Computed values

crystal  symmetry  theory  result
La3Cu3Au2  Cmcm  r²SCAN  bare intraband plasma frequency ħω_p 3.00 eV; lowest bare plasma energy over all polarisations 2.43 eV; position of the lowest plasmon resonance 11.73 eV; Q_LSP (−ε′/ε″) at 633 nm 0.79; fraction of incident sunlight absorbed by an opaque specimen 36 %; visible light transmission (VLT) through a 10 nm film 43 %
intermetallic Ca2Ni3PdSn4  P-4m2, no. 115  r²SCAN  bare intraband plasma frequency ħω_p 4.79 eV; lowest bare plasma energy over all polarisations 3.74 eV; position of the lowest plasmon resonance 13.68 eV; Q_LSP (−ε′/ε″) at 633 nm 0.70; fraction of incident sunlight absorbed by an opaque specimen 36 %; visible light transmission (VLT) through a 10 nm film 41 %
intermetallic LaRh2Pt  R-3m, no. 166  r²SCAN  bare intraband plasma frequency ħω_p 3.14 eV; lowest bare plasma energy over all polarisations 2.98 eV; position of the lowest plasmon resonance 10.18 eV; Q_LSP (−ε′/ε″) at 633 nm 0.27; fraction of incident sunlight absorbed by an opaque specimen 36 %; visible light transmission (VLT) through a 10 nm film 18 %
strontium palladium silicide (SrPd3Si2)  P6/mmm, no. 191  r²SCAN  bare intraband plasma frequency ħω_p 5.04 eV; lowest bare plasma energy over all polarisations 3.83 eV; position of the lowest plasmon resonance 13.89 eV; Q_LSP (−ε′/ε″) at 633 nm 0.42; fraction of incident sunlight absorbed by an opaque specimen 41 %; visible light transmission (VLT) through a 10 nm film 40 %
intermetallic TiCu5Zn2  I4/mmm, no. 139  r²SCAN  bare intraband plasma frequency ħω_p 4.39 eV; lowest bare plasma energy over all polarisations 2.59 eV; position of the lowest plasmon resonance 13.42 eV; fraction of incident sunlight absorbed by an opaque specimen 40 %; visible light transmission (VLT) through a 10 nm film 19 %; width of the hyperbolic frequency range 0.00 eV
SrCu2BSe4  I-42m, no. 121  r²SCAN  bare intraband plasma frequency ħω_p 2.18 eV; lowest bare plasma energy over all polarisations 2.06 eV; position of the lowest plasmon resonance 17.08 eV; fraction of incident sunlight absorbed by an opaque specimen 75 %; visible light transmission (VLT) through a 10 nm film 83 %; width of the hyperbolic frequency range 0.00 eV
Ir2Pd3  R-3m  r²SCAN  bare intraband plasma frequency ħω_p 6.67 eV; lowest bare plasma energy over all polarisations 5.45 eV; Q_LSP (−ε′/ε″) at 633 nm 1.0; fraction of incident sunlight absorbed by an opaque specimen 20 %; visible light transmission (VLT) through a 10 nm film 15 %; width of the hyperbolic frequency range 0.00 eV
intermetallic Sc6Ni2In  Immm, no. 71  r²SCAN  bare intraband plasma frequency ħω_p 1.44 eV; lowest bare plasma energy over all polarisations 1.29 eV; position of the lowest plasmon resonance 13.23 eV; Q_LSP (−ε′/ε″) at 633 nm 0.15; fraction of incident sunlight absorbed by an opaque specimen 44 %; visible light transmission (VLT) through a 10 nm film 30 %